Compound; Space group; Case; Method; Result
chalcopyrite cadmium silicon diarsenide; I-42d, no. 122; -2.25% (100) biaxial strain, out-of-plane dimension fixed; r²SCAN; "reciprocal of the direction-averaged inverse hole effective mass 0.183 m_e; total energy per atom referenced to zero strain 12.72 meV atom⁻¹; average in-plane stress (tensile positive) -3.804 GPa"
ordered Sn0.0625Ge0.875Si0.0625; R3m, no. 160; -; r²SCAN; formation enthalpy 0.0 eV per atom